r2SCAN run on In4Al4AsP5Sb2 (P1) finished: unit-cell volume = 403.9 Å³, number of formula units Z = 1, volume per atom = 25.25 Å³
MACE-MPA-0 (machine-learned potential) run on TaNi2Si2 (I4/mmm) finished: unit-cell volume = 127.4 Å³, number of formula units Z = 2, volume per atom = 12.74 Å³
r2SCAN+rVV10 run on Cu3BeI5 (P1) finished: unit-cell volume = 516.4 Å³, number of formula units Z = 2
r2SCAN run on MnFe6Ge6 (P6/mmm) finished: unit-cell volume (Z = 1) = 176.2 Å³, volume per atom = 13.56 Å³
Stillinger-Weber (force field) run on Cd2Hg2Se3Te (P3m1) finished: unit-cell volume = 235.0 Å³, number of formula units Z = 1
PBEsol run on ε-FeSi (P213) finished: unit-cell volume (Z = 4) = 85.54 Å³
PET-MAD-S 1.6 (machine-learned potential) run on ilmenite-type magnesium metagermanate finished: unit-cell volume (hexagonal axes) = 291.4 Å³, number of formula units Z = 6, volume per atom = 9.712 Å³
SevenNet-l3i5 (machine-learned potential) run on Ru3IrGa4 (R-3m) finished: unit-cell volume (hexagonal axes) = 336.4 Å³, number of atoms in the cell = 24
r2SCAN run on NiSi (nickel monosilicide) (Pmmn) finished: unit-cell volume = 45.26 Å³, number of atoms in the cell = 4
SCAN run on Hf2Zr3VN6 (P-62m) finished: unit-cell volume (Z = 1) = 136.3 Å³
MACE-MPA-0 (machine-learned potential) run on PtPbPO6 (P312) finished: unit-cell volume = 119.0 Å³, number of formula units Z = 1
HSE06+D3 run on SbAsSe3 (Pnma) finished: unit-cell volume (Z = 4) = 494.6 Å³, volume per atom = 24.73 Å³